Simulation summary

Task: estimate the vdW-DF-cx result for SrMgZnGa2 (I-4m2).
Answer: mean atomic volume 21.8 A^3/atom

Q: What does r2SCAN shifted to the HSE06 gap give for KBaScF6 (P-31c)?
A: The direct-transition absorption onset at α = 1 × 10⁴ cm⁻¹ is 9.18 eV, the calculated E_onset − Eg is 0.37 eV, the direct-transition absorption onset at α = 10 × 10⁴ cm⁻¹ is 9.29 eV, the direct contribution to the absorption coefficient at 589 nm is 0.00 per μm and the ideal solar conversion efficiency of a 0.5 micron thick PV cell without phonon-assisted absorption is 0.0 %.

Task: estimate the r2SCAN and r2SCAN+rVV10 result for strontium magnesium bismuth antimonide (SrMg2BiSb) (P3m1, #156).
Answer: static εr 14.5

Q: What does r2SCAN+rVV10 with HSE06 band edges give for a PtSSe/WSe2 heterobilayer?
A: The conduction-band offset (PtSSe minus WSe2) is -0.336 eV.

Q: What does r2SCAN give for a (110)-oriented surface of GeSe2Sr (Pmc21, #26)?
A: The E_surf is 0.35 J m⁻².

Task: estimate the TASK result for Cd2GeS4 (I-42m).
Answer: hole effective mass (harmonic mean over directions) 0.895 m_0

Task: estimate the r2SCAN result for PSTm (Pnma, #62).
Answer: ratio of bulk to shear moduli (K/G) 1.50, vl 5.05 km s⁻¹, transverse acoustic velocity 3.00 km s⁻¹, vm 3.32 km s⁻¹, Debye temperature 371 K and minimum lattice thermal conductivity 0.86 W/m-K

Task: estimate the r2SCAN+rVV10 result for amorphous Ge29Se46S25 (remark: a learned potential made the glass).
Answer: density d 3.60 g/cm³